DFT results

NbReSeTe3 [P3m1] | vdW-DF-C09 | unit cell volume (Z = 1): 143.4 Å³ | volume per atom: 23.89 Å³
CsK2CrF6 [P21/c] | r2SCAN+U | unit cell volume: 362.8 Å³ | number of atoms in the cell: 20 | volume per atom: 18.14 Å³
YMg14Zr [P-6m2] | r²SCAN | cell volume V: 374.4 Å³ | number of atoms in the cell: 16
CaNi4Sb2 [I4/mcm] | r2SCAN+rVV10 | volume of the conventional unit cell: 447.9 Å³ | number of atoms in the cell: 28 | volume per atom: 16.00 Å³
dysprosium nickel indium germanide (Dy4Ni2InGe4) [C2/m, no. 12] | GGA-PBE | cell volume: 439.6 Å³ | number of formula units Z: 2
LaCuGaAl2 intermetallic [Imm2, no. 44] | GGA-PBEsol | cell volume V (Z = 2): 189.5 Å³
Al3 As2 Ga1 Sb2 [Pmm2, no. 25] | GGA-PBEsol | cell volume V: 207.2 Å³ | number of formula units Z: 1 | volume per atom: 25.90 Å³
Ca1 Fe1 O1 Te1 [P2_1/m, no. 11] | r²SCAN | volume of the conventional unit cell: 163.4 Å³ | number of atoms in the cell: 8
CsCl-type MgLu | CHGNet 0.3.0 (machine-learned potential) | cell volume: 51.93 Å³ | number of atoms in the cell: 2
Co2MnGe [Fm-3m] | r²SCAN | unit cell volume: 183.8 Å³ | number of atoms in the cell: 16 | volume per atom: 11.49 Å³
rhombohedral perovskite KNbO3 | r²SCAN | volume of the unit cell (hexagonal axes): 195.2 Å³ | number of atoms in the cell: 15
lanthanum niobium oxide (LaNbO4) [Cmc2_1, no. 36] | r²SCAN | unit cell volume: 328.3 Å³ | number of formula units Z: 4
tin silicide (SnSi2) [Imma, no. 74] | PET-OMAD-S (machine-learned potential) | unit cell volume: 288.5 Å³ | number of atoms in the cell: 12
rubidium barium sulfide (Rb2Ba4S5) [P2/m, no. 10] | r2SCAN+rVV10 | conventional cell volume: 403.9 Å³ | number of atoms in the cell: 11
tantalum vanadium selenide (TaV3Se10) [Pm, no. 6] | rev-vdW-DF2 | unit cell volume (Z = 1): 413.3 Å³ | volume per atom: 29.52 Å³
half-Heusler ScAuSn | r²SCAN | volume of the unit cell: 270.1 Å³ | number of atoms in the cell: 12